Nb6Mo5Ti (Immm)
functional: MACE-MPA-0 (machine-learned potential)
unit cell volume (Z = 2): 406.5 Å³

Sr2NiPd4As3 (P-4m2)
functional: DFT (r2SCAN)
unit cell volume (10 atoms): 193.1 Å³

VSe2 (P-3m1)
functional: DFT-LDA
remark: not the ground state
unit cell volume: 55.19 Å³
number of formula units Z: 1
volume per atom: 18.40 Å³

AlOCl (Pmmn)
functional: r2SCAN+rVV10
unit cell volume (Z = 2): 88.32 Å³
volume per atom: 14.72 Å³

Cu2AlGaTe4 (C2)
functional: SevenNet-0 (machine-learned potential)
unit cell volume: 448.5 Å³
number of atoms in the cell: 16

BaPdZnAs2 (I4/mmm)
functional: DFT (PBE)
unit cell volume: 464.6 Å³
number of formula units Z: 4

CdHgGeSe4 (I-4)
functional: DFT (PBEsol)
unit cell volume: 363.3 Å³
number of formula units Z: 2

Cs2TlBiCl6 (Fm-3m)
functional: AM05
unit cell volume (40 atoms): 1506 Å³
volume per atom: 37.65 Å³

Tc2RuAl2B2 (Cmmm)
functional: DFT (r2SCAN)
unit cell volume (Z = 2): 157.6 Å³

Hg2Cd3Se3Te2 (R3m)
functional: DFT (PBEsol)
unit cell volume (hexagonal axes): 924.4 Å³
number of formula units Z: 3

Ga7P2As3Sb2 (R3m)
functional: PET-MAD-S 1.6 (machine-learned potential)
unit cell volume (hexagonal axes, Z = 3): 996.4 Å³
volume per atom: 23.72 Å³

K2CuMnF6 (Cmmm)
functional: r2SCAN+U
unit cell volume (40 atoms): 554.0 Å³